DFT results

Formula, Functional, Remark, Result
"Al(100)/HfSiO4(101), fit 3", r2SCAN+rVV10, this method failed a lab check: work of separation, ideal work of separation 1.25 J m-2
CaTi2O4(001)/Au2O3(100), r2SCAN+rVV10, this method failed a lab check: work of separation, ideal work of separation 4.31 J m-2
MoP(10-10)/Bi4Ge3O12(100), r2SCAN+rVV10, this method failed a lab check: work of separation, ideal work of separation 0.89 J m-2
LaOCl(001)/V(110) interface, r2SCAN+rVV10, this method failed a lab check: a work of adhesion's change between two substrates, ideal work of separation 0.94 J m-2; work of adhesion (limited to the metal's work of cohesion) 0.94 J m-2; contact angle θ 133 deg
"Cu(110)/hexagonal MoTe2(0001), fit 2", r2SCAN+rVV10, this method failed a lab check: work of separation, ideal work of separation 1.02 J m-2
Al(110)/CoAl(110), r2SCAN+rVV10, -, ideal work of separation 3.69 J m-2; shortest nearest-neighbour distance across the interface 2.41 angstrom; contact potential difference (CPD) -0.814 eV
Rb2O(111)/MgGeP2(110), r2SCAN+rVV10, -, ideal work of separation 0.389 J m-2; shortest nearest-neighbour distance across the interface 3.41 angstrom; interface dipole potential -2.78 eV
Pm-3m LaSn3(110) on P-3m1 ZrS2(0001), r2SCAN+rVV10, this method failed a lab check: work of separation, ideal work of separation 0.90 J m-2
Pm-3m AuZn(110) on Pm-3m BaMoO3(100), r2SCAN+rVV10, -, ideal work of separation 1.30 J m-2; shortest nearest-neighbour distance across the interface 2.34 angstrom; contact potential difference (CPD) 1.66 eV
Re(10-11)/SeO2(100), r2SCAN+rVV10, this method failed a lab check: work of separation, ideal work of separation 3.82 J m-2
Pnma LaAsTe(100) on Fm-3m PbF2(111), r2SCAN+rVV10, -, ideal work of separation 0.583 J m-2; shortest nearest-neighbour distance across the interface 2.40 angstrom; interface dipole potential -0.133 eV
F-43m BeTe(110) on I-42d MgSiAs2(110), r2SCAN+rVV10, -, work of separation W_sep 0.55 J m-2; smallest atom-to-atom distance between the two slabs 2.21 angstrom; interface dipole energy 0.12 eV
LaB6(111)/Ga(010) interface, r2SCAN+rVV10, -, ideal work of separation 1.38 J m-2; work of adhesion (limited to the metal's work of cohesion) 1.38 J m-2; film–substrate separation 1.89 angstrom
diamond-type C(110)/Ru(0001) interface, r2SCAN+rVV10, this method failed its lab check, ideal work of separation 5.15 J m-2; work of adhesion (limited to the metal's work of cohesion) 5.15 J m-2; contact angle θ 54 deg
TaAs(103)/ZnTiO3(10-14), r2SCAN+rVV10, this method failed a lab check: work of separation, ideal work of separation 1.17 J m-2
RuGe(110)/Ca3BiN(110), r2SCAN+rVV10, -, ideal work of separation 1.51 J m-2; shortest nearest-neighbour distance across the interface 2.08 angstrom; interface dipole potential 3.42 eV
XeF2(110)/YAlO3(001), r2SCAN+rVV10, -, ideal work of separation 0.54 J m-2; shortest nearest-neighbour distance across the interface 2.35 angstrom; interface dipole potential -0.72 eV
CaF2(110)/La2Hf2O7(110), r2SCAN+rVV10, -, ideal work of separation 1.10 J m-2; shortest nearest-neighbour distance across the interface 2.25 angstrom; interface dipole potential -0.26 eV
Ag(100)/hexagonal CuAlO2(10-10), r2SCAN+rVV10, this method failed a lab check: work of separation, ideal work of separation 0.785 J m-2
"Pa-3 MgSe2(110) on F-43m GaN(110), fit 2", r2SCAN+rVV10, -, ideal work of separation 0.921 J m-2; shortest nearest-neighbour distance across the interface 1.89 angstrom; interface dipole potential 0.538 eV
Mg2SiO4(101)/Ba2ZnN2(001), r2SCAN+rVV10, -, ideal work of separation 1.77 J m-2; shortest nearest-neighbour distance across the interface 1.96 angstrom; interface dipole potential 1.71 eV
CuAu(101) on HfO2(210) (polar orthorhombic hafnia structure), r2SCAN+rVV10, this method failed a lab check: a work of adhesion's change between two substrates, ideal work of separation 1.05 J m-2; work of adhesion (limited to the metal's work of cohesion) 1.05 J m-2; contact angle θ 104 deg
Zr(0001)/ZrIr3(111), r2SCAN+rVV10, -, ideal work of separation 5.35 J m-2; shortest nearest-neighbour distance across the interface 2.67 angstrom; contact potential difference (CPD) -0.400 eV
Fm-3m Cu(110) on P213 FeSi(110), r2SCAN+rVV10, this method failed a lab check: work of separation, ideal work of separation 3.67 J m-2